| Crystal | Symmetry | Theory | Result |
|---|---|---|---|
| orthorhombic Ba3Ga3Si | Imm2, no. 44 | r2SCAN | shear modulus 21 GPa; tensile modulus 51 GPa |
| orthorhombic In3NP2 | Imm2, no. 44 | PBEsol | arithmetic mean of the Voigt and Reuss shear moduli 35.41 GPa; E_VRH 92.81 GPa; ν (Hill average) 0.310; calculated Vickers hardness (empirical relation) 5.348 GPa; vL (polycrystal) 4.891 km/s; polycrystalline transverse sound velocity 2.565 km/s |